Task: estimate the DFT-r2SCAN result for Pb5Ti5O14 (P1).
Answer: E_above_hull 104 meV/atom, cohesion energy 5.65 eV atom⁻¹, density ρ 7.40 g/cc and formation energy E_f calculated with spin–orbit coupling (SOC) -2.373 eV atom⁻¹

Task: estimate the r2SCAN+U+rVV10 result for tetragonal KLiFeBr4 (I-4).
Answer: E_above_hull 97 meV/atom and density ρ 3.14 g/cc

Task: estimate the r2SCAN+rVV10 result for monoclinic CsK2TlBr4 (P2/m).
Answer: E_above_hull 32 meV/atom, cohesion energy 3.07 eV atom⁻¹, density ρ 4.01 g/cc and formation energy E_f calculated with spin–orbit coupling (SOC) -1.688 eV atom⁻¹

Task: estimate the r2SCAN+rVV10 result for monoclinic K2PbPuS4 (P2/m).
Answer: E_above_hull 0.0 meV/atom, cohesion energy 4.09 eV atom⁻¹, density ρ 5.04 g/cc and formation energy E_f calculated with spin–orbit coupling (SOC) -1.447 eV atom⁻¹